With PET-OMat-S (machine-learned potential), we obtain for L12 MnNi3 (Pm-3m) a volume of the unit cell (4 atoms) of 44.98 Å³ and a volume per atom of 11.25 Å³. Calculations on ZrSi2 (I4/mmm, no. 139) with mBEEF yield a unit cell volume of 96.59 Å³ and a number of formula units Z of 2. Calculations on ZnCuS2 (P-4m2, no. 115) with PBEsol+D3(BJ) yield a unit cell volume of 70.23 Å³ and a number of formula units Z of 1. Calculations on BaNiUS3 (Cmcm, no. 63) with r2SCAN meta-GGA yield a unit cell volume of 547.0 Å³ and a number of formula units Z of 4. With r2SCAN meta-GGA, we obtain for HoCuGeCl6 (R3, no. 146) a cell volume (hexagonal axes) of 710.9 Å³, a number of formula units Z of 3 and a volume per atom of 26.33 Å³. With optB88-vdW, we obtain for Ge2BrCl3 (P21) a volume of the conventional unit cell of 325.1 Å³, a number of formula units Z of 2 and a volume per atom of 27.09 Å³. Calculations on cubic K2SiF6 (Fm-3m, no. 225) with SevenNet-l3i5 (machine-learned potential) yield a cell volume of 562.6 Å³ and a number of formula units Z of 4. Calculations on Li2CdSiO4 (P-42m, no. 111) with r2SCAN meta-GGA yield a unit cell volume (Z = 1) of 89.52 Å³ and a volume per atom of 11.19 Å³.